First-principles data

HgBeS2 (space group I-42d, #122)
functional: AMSET without the carriers' screening of phonons (r2SCAN's bands fitted to HSE06's, with spin-orbit coupling)
polar optical phonon (POP) fraction of intrinsic electron scattering at 900 K: 98 %
ratio of the maximum n-type power factor along the best axis to the worst-axis power factor at the same carrier concentration (AMSET, 900 K): 1.6
peak n-type thermoelectric power factor S²σ at 900 K along the most favorable axis, from AMSET: 3.4 μW/(cm K²)
AMSET n-type conductivity at 900 K for n = 10¹⁹ cm⁻³: 28 S/cm
μe (n = 10¹⁹ cm⁻³, 900 K, AMSET): 18 cm2/V·s